1. CsGaNH [P3m1]: DFT (r2SCAN) lowest q = 0 optical phonon frequency ν_opt (minus sign if imaginary) 71.43 cm^-1, orientationally averaged electronic relative permittivity ε_r,∞ 5.210, directionally averaged long-wavelength refractive index 2.283, extraordinary minus ordinary refractive index 0.016
2. Sn (100)/LiF (001) (rock salt structure) stack: r²SCAN+rVV10 (remark: this method failed a lab check: a work of adhesion's change between two substrates) ideal work of separation (W_sep) 0.29 J m⁻², adhesion energy W_ad (capped at twice the metal's surface energy) 0.29 J m⁻², Young contact angle θ_Y 121 deg
3. HfCuGa [No. 194]: DFT (r2SCAN) modulus of rigidity (G) 81 GPa, modulus of elasticity in tension 203 GPa
4. 1L-WSi2N4/1L-HfSe3: r²SCAN+rVV10 with HSE06 band edges (remark: this method failed a lab check: barrier for holes) valence band step from WSi2N4 to HfSe3 0.017 eV
5. GaAl4Sb5 [No. 82], (120) facet: r²SCAN+rVV10 E_vac − E_VBM 5.02 eV
6. PtBi4 [No. 88]: r²SCAN+rVV10 Fermi-level DOS including spin-orbit effects 0.32 per eV per atom
7. Al5As4Sb [No. 119]: DD-RSH-CAM theoretical minimum direct energy gap 1.911 eV
8. Fe2(OH)3Cl [C2/m], (11-1) surface, ending in Cl over OH, from the bulk band edges: r²SCAN+U E_vac − E_VBM 5.03 eV
9. Sc2Mo4Ga3C3 [No. 15]: DFT (r2SCAN) average Bader volume of Sc 10.8 Å³, average Bader volume of Mo 14.3 Å³, average Bader volume of Ga 19.0 Å³, average Bader volume of C 10.8 Å³
10. Ge3STe2 [Cm]: DFT (r2SCAN) harmonic average of the effective mass of holes over crystal directions 0.257 m₀
11. MnO2 [No. 84], 300 K: r²SCAN+U median velocity of phonons carrying heat along the worst-conducting direction 3.1 km s⁻¹, median τ of heat-carrying phonons along the direction of lowest κ 81 ps
12. AuNiTe2 [No. 166]: DFT (PBEsol) θ_D from the mean sound velocity 171.3 K